TaOCl2Br in C2/m by HSE06+D3(BJ) → unit cell volume (20 atoms) 468.9 Å³
NaGaTe2 in No. 140 by r2SCAN meta-GGA → unit cell volume (Z = 4) 466.2 Å³, volume per atom 29.14 Å³
CoNi2Cd3 in No. 123 by DFT (PBEsol) → unit cell volume 85.69 Å³, number of atoms in the cell 6
TlAgF6 in No. 2 by r2SCAN meta-GGA → unit cell volume (Z = 1) 104.4 Å³
Sr2ZrO2Se2 in I4/mmm by DFT (PBEsol) → unit cell volume 280.5 Å³, number of formula units Z 2, volume per atom 20.03 Å³
AuAg in P21/m by MACE-MPA-0 (machine-learned potential) → unit cell volume (Z = 2) 72.02 Å³
CsRbH2Se2 in No. 6 by DFT (PBEsol) → unit cell volume 182.7 Å³, number of formula units Z 1
Rh3Ge2 in P-3m1 by DFT (PBEsol) → unit cell volume 73.95 Å³, number of formula units Z 1, volume per atom 14.79 Å³
Ca4MgPdSi2 in No. 140 by r2SCAN meta-GGA → unit cell volume 752.6 Å³, number of formula units Z 4
NbAu in Pmma by HSE06 hybrid DFT → unit cell volume 68.70 Å³, number of atoms in the cell 4, volume per atom 17.17 Å³
hexagonal VSi2 by HSE06 hybrid DFT → unit cell volume 111.5 Å³, number of formula units Z 3
B20 CoSi by DFT-LDA → unit cell volume 82.32 Å³, number of formula units Z 4